Mo3VS7Te (Pm)
functional: r2SCAN+D3(BJ)
cell volume V: 222.3 Å³
number of atoms in the cell: 12

Sc4PdAgGa2 (R-3m)
functional: r2SCAN meta-GGA
cell volume V (hexagonal axes): 453.6 Å³
number of formula units Z: 3

NaTiNBr (R3m)
functional: CHGNet 0.3.0 (machine-learned potential)
cell volume V (hexagonal axes, Z = 3): 197.4 Å³

SrMg2Sn2 (I4/mmm)
functional: LAK
cell volume V: 289.8 Å³
number of formula units Z: 2

La2Au2GeIn (P3m1)
functional: GGA-PBEsol
cell volume V: 145.3 Å³
number of formula units Z: 1

Mg4RhAu2Ag (R-3m)
functional: PET-MAD-S 1.6 (machine-learned potential)
cell volume V (hexagonal axes): 399.5 Å³
number of atoms in the cell: 24
volume per atom: 16.65 Å³

MgNiAl2 (Cmcm)
functional: r2SCAN meta-GGA
cell volume V (16 atoms): 249.0 Å³
volume per atom: 15.56 Å³

YAlC (Cmcm)
functional: optB86b-vdW
cell volume V (Z = 4): 194.3 Å³

ScIrSn (F-43m)
functional: vdW-DF3-opt1
cell volume V: 250.6 Å³
number of formula units Z: 4

C16H4I4N4 (P-1)
functional: r2SCAN+D3(BJ)-ATM
cell volume V: 426.8 Å³
number of formula units Z: 1

lead thiosilicate (P2_1/m)
functional: HSE06 hybrid DFT
cell volume V (14 atoms): 354.5 Å³

Ti3NbSn2 (P-3m1)
functional: r2SCAN meta-GGA
cell volume V (Z = 1): 109.1 Å³
volume per atom: 18.19 Å³